Simulation summary

- monoclinic Ba₂Lu₂O₅ (C2/m, monoclinic): r²SCAN computed electronic band gap 3.7 eV
- trigonal PbPtTeO₆ (P-31c, trigonal): r²SCAN enthalpy of formation -1.0 eV atom⁻¹
- cubic CrNi₇ (Fm-3m, cubic): r²SCAN CIE L* 84, color coordinate a* -1, b* (CIELAB color) 6, C* 6
- rhombohedral CsOsBr₆ (R-3m, rhombohedral), at 1 GPa: N12-SX computed electronic band gap 1.1 eV
- HfAsS (Immm): r²SCAN resistivity at 300 K with current parallel to a 42 uOhm cm, electrical resistivity along the b axis at 300 K 240 uOhm cm, ρc(300 K) 500 uOhm cm
- monoclinic Sn₂H₂Cl₄ (P2₁/c, monoclinic): r²SCAN computed electronic band gap 3.7 eV
- tetragonal Pb₂ZnSnTe₄ (P4/mmm, tetragonal): PET-MAD-S 1.6 (machine-learned potential) G_VRH 20.95 GPa, VRH Young's modulus 53.54 GPa, C11 66.42 GPa, C12 38.60 GPa, C13 12.85 GPa, C33 100.5 GPa
- rhombohedral Cs₃TeO₃F₃ (R3, rhombohedral): HSE06+BSE exciton binding energy (lowest direct state) 2.596 eV, energy of the lowest optically active exciton 3.106 eV
- Cs2SeO3 (P-3m1): r²SCAN enthalpy of formation -1.6 eV atom⁻¹
- hexagonal ScHf (P-6m2, hexagonal): r²SCAN imaginary part of the interband dielectric function at 0.5 eV 52, imaginary part of the interband dielectric function at 0.75 eV 29, imaginary part of the interband dielectric function at 1 eV 21, imaginary part of the interband dielectric function at 1.25 eV 20, imaginary part of the interband dielectric function at 1.5 eV 20, imaginary part of the interband dielectric function at 2 eV 22
- Rh3CuZn4 (Cmcm): PBEsol+DMFT maximum long-time d-shell magnetic moment in the paramagnetic phase 0.040 μB, largest instantaneous d-shell magnetic moment 1.037 μB, mass enhancement m*/m 1.084
- tetragonal PtAu₈ (I4/mmm, tetragonal): r²SCAN atomic volume 17 Å³ per atom
- orthorhombic FePb₂ (Fmmm, orthorhombic): HISS near-Fermi-level density of states (DOS, window half-width ≈ 0.4 eV) 0.404 states/eV per atom, highest spin moment of any atom 3.100 μB
- ScAl₃N₄(010) [wurtzite (11-20)]/nickel phosphorus trisulfide (001) heterojunction: r2SCAN+rVV10 with HSE06 band edges valence band offset (ScAl₃N₄ relative to NiPS₃) 0.61 eV, conduction band offset (ScAl₃N₄ relative to NiPS₃) 2.66 eV
- monoclinic K₄Mo₂O₆S₂·3H₂O (C2/c, monoclinic): r²SCAN avg. on-site spring constant k of K 36 N/m, avg. on-site spring constant k of Mo 881 N/m, avg. on-site spring constant k of O 345 N/m, avg. on-site spring constant k of H 265 N/m, avg. on-site spring constant k of S 133 N/m
- tetragonal Sr₄AuN (I4₁/a, tetragonal): r²SCAN unscreened free-electron (Drude) plasma energy 1.56 eV, minimum unscreened ħω_p over polarizations 1.19 eV, plasmonic quality factor −ε1/ε2 at 633 nm 0.28, αs (opaque sample) 54 %, daylight transmittance of a 10 nm film 58 %, width of the hyperbolic region 0.00 eV
- cubic BaSrSi(110) (F-43m, cubic), 13.6 Å film: N12-SX surface ionization energy 2.5 eV
- orthorhombic Ca₆Ag₂Ga (Fmmm, orthorhombic): r²SCAN real part of the relative permittivity at 633 nm -11, ε″(633 nm) 5.9
- monoclinic MgCr₃O(PO₄)₃ (P2₁/m, monoclinic): r2SCAN+U computed lowest direct bandgap 1.83 eV
- H as an interstitial at the interface of TiN(111) on Si(111), 1.95×10¹⁴ per cm²: r²SCAN (remark: another sort of site lies lower; an idealized interface; this method failed its lab check) electron SBH 0.21 eV, p-type SBH 0.57 eV
- orthorhombic LaPd₄Al (Cmmm, orthorhombic): r²SCAN Debye characteristic temperature from elastic data 284.5 K
- tetragonal Al₂ZnGeN₄ (I-4, tetragonal): AM05 atomic volume 11 Å³ per atom
- Mg10Ni5Sc4O21 (C2/m): r2SCAN+U magnetic moment per atom 0.0 μB/atom
- Ca16Al24Cr3TeO64 (I-4): r²SCAN computed electronic band gap 2.9 eV